PBE predicts that B1 LaS has a unit-cell volume of 203.9 Å³, a number of atoms in the cell of 8 and a volume per atom of 25.48 Å³.

PBEsol gives BaCaCu4O6 (Pmm2) a unit cell volume of 161.4 Å³ and a number of formula units Z of 1.

PBE gives wurtzite CdTe (P63mc) a conventional cell volume of 145.1 Å³ and a number of atoms in the cell of 4.

PBEsol gives Ni6In2SnSb (P-6m2) a unit cell volume (Z = 1) of 151.8 Å³.

r2SCAN+rVV10 gives Gd(OH)Se (P2_1/m) a volume of the unit cell (Z = 2) of 136.7 Å³.

PBEsol gives InGa2AsSb2 (Imm2) a cell volume V of 340.2 Å³ and a number of formula units Z of 2.

r2SCAN+rVV10+SOC predicts that Hf2ZrNbN3 (R3m) has a volume of the unit cell (hexagonal axes) of 273.7 Å³ and a number of formula units Z of 3.

r2SCAN predicts that Cs2AsF5 (I4mm) has a unit-cell volume (16 atoms) of 360.4 Å³.

WC predicts that Pd7Cd (Fm-3m) has a unit-cell volume (Z = 4) of 484.0 Å³ and a volume per atom of 15.13 Å³.

HISS gives Hf5NbB4 (P4/m) a unit-cell volume (Z = 1) of 142.6 Å³.

PBE gives CoAg3 (P-6m2) a unit cell volume of 64.87 Å³ and a number of formula units Z of 1.

r2SCAN+rVV10 predicts that RbBa2PCl2 (P-3m1) has a cell volume of 209.3 Å³, a number of atoms in the cell of 6 and a volume per atom of 34.89 Å³.

HSE03 gives ScCo2Pb (Fm-3m) (remark: doubtful) a volume of the conventional unit cell of 274.8 Å³ and a number of atoms in the cell of 16.

r2SCAN gives MgRh3H (Pm-3m) a cell volume (Z = 1) of 59.40 Å³.

LDA gives BaAu2 (P6/mmm) a unit cell volume (3 atoms) of 79.18 Å³.

r2SCAN predicts that Au6Mg5Cu3 (Amm2) has a unit-cell volume (Z = 2) of 463.2 Å³.

r2SCAN predicts that Lu2Fe2Ga11 (I4/mmm) has a volume of the unit cell (30 atoms) of 499.8 Å³.

PBEsol gives Zr6CuZn (Pm-3) a cell volume (8 atoms) of 156.4 Å³ and a volume per atom of 19.55 Å³.

r2SCAN predicts that SrMgS4 (I222) has a conventional cell volume of 266.0 Å³ and a number of atoms in the cell of 12.

r2SCAN predicts that YTiO3Cl (C2/m) has a conventional cell volume of 362.9 Å³ and a number of formula units Z of 4.

r2SCAN predicts that CaPd2SiP (I4mm) has a volume of the conventional unit cell (Z = 2) of 169.7 Å³.

PBEsol predicts that HfZrN2 (P-6m2) has a unit-cell volume of 46.33 Å³ and a number of formula units Z of 1.

r2SCAN gives LaRu2SiAs (I4mm) a unit-cell volume of 182.0 Å³, a number of atoms in the cell of 10 and a volume per atom of 18.20 Å³.

r2SCAN+rVV10 gives CdPb4Se3Te2 (Cm) a unit cell volume of 592.0 Å³, a number of formula units Z of 2 and a volume per atom of 29.60 Å³.

rev-vdW-DF2 predicts that BAs (P6_3/mmc) has a volume of the unit cell of 74.03 Å³ and a number of atoms in the cell of 4.

PBEsol predicts that Sc5CN4 (I4/m) has a cell volume (20 atoms) of 227.7 Å³ and a volume per atom of 11.38 Å³.

MACE-MPA-0 (machine-learned potential) gives Ta4RhSi (I422) a volume of the unit cell (Z = 2) of 201.4 Å³.

r2SCAN gives BaPbP2O7 (Pnma) a volume of the unit cell (Z = 4) of 692.1 Å³ and a volume per atom of 15.73 Å³.

MACE-MPA-0 (machine-learned potential) gives AgSmO2 (R-3m) a volume of the unit cell (hexagonal axes) of 185.9 Å³, a number of formula units Z of 3 and a volume per atom of 15.50 Å³.

MACE-MPA-0 (machine-learned potential) gives Zr2InN3 (Immm) a unit cell volume (Z = 2) of 150.3 Å³.

MS-B86bl gives Cs2ZnSi (Cmcm) a volume of the conventional unit cell of 652.9 Å³ and a number of formula units Z of 4.

PBEsol gives MoV4 (I4/m) a unit-cell volume of 134.8 Å³, a number of atoms in the cell of 10 and a volume per atom of 13.47 Å³.